formula & space group & theory & result \\
\hline
KSrMg₄ & F-43m, #216 & LDA & conventional cell volume (24 atoms) 718.0 Å³ \\
Sr₂RuMoO₈ & I-4, #82 & r2SCAN & conventional cell volume 350.6 Å³; number of atoms in the cell 24 \\
ZrPt2Se6 & P-3m1 & rVV10 & conventional cell volume (9 atoms) 209.7 Å³ \\
Mg₃CdTe₃S & R3m, #160 & vdW-DF3-opt2 & conventional cell volume (hexagonal axes) 746.0 Å³; number of atoms in the cell 24; volume per atom 31.08 Å³ \\
SrMo₂Ge₂C & P4/mmm, #123 & BEEF-vdW & conventional cell volume (6 atoms) 105.4 Å³; volume per atom 17.56 Å³ \\
LiAlS₂ & C2, #5 & PBE+D3(BJ) & conventional cell volume 147.2 Å³; number of atoms in the cell 8 \\
Ba₃Zn₂P₄ & C2/m, #12 & HSE06 & conventional cell volume (18 atoms) 466.0 Å³ \\
CdSnPbCl₆ & P312, #149 & PET-OMat-S (machine-learned potential) & conventional cell volume 266.7 Å³; number of atoms in the cell 9 \\
ScZrBi & P4/nmm, #129 & rVV10 & conventional cell volume 150.0 Å³; number of formula units Z 2 \\
Hf₂ZrNi₄Bi₂Sb₂ & I-42m, #121 & r2SCAN & conventional cell volume 451.0 Å³; number of formula units Z 2 \\
α-cristobalite GeO2 & P41212 & MACE-MPA-0+D3(BJ) (machine-learned potential) & conventional cell volume (Z = 4) 178.9 Å³ \\
HfNb₃Pt₄Ge₄ & Pm, #6 & MACE-MPA-0 (machine-learned potential) & conventional cell volume (12 atoms) 194.8 Å³ \\
Cd2Be2S3Se & R3m & SOGGA11 & conventional cell volume (hexagonal axes, 24 atoms) 500.5 Å³ \\
Fe2TiVO6 & P1 & r2SCAN+U & conventional cell volume (10 atoms) 104.7 Å³ \\
Ca₂Au₂MgZn₃Ga₂ & C2, #5 & PET-MAD-S 1.6 (machine-learned potential) & conventional cell volume 401.9 Å³; number of formula units Z 2 \\
Ca₂Ag₄InAl₃ & P-4m2, #115 & r2SCAN & conventional cell volume 215.2 Å³; number of atoms in the cell 10 \\